First-principles data

Compound	Space group	Method	Unit cell volume (Z = 2) [Å³]	Volume per atom [Å³]
Ba3Al2Si2	Immm	PBEsol	424.3	30.31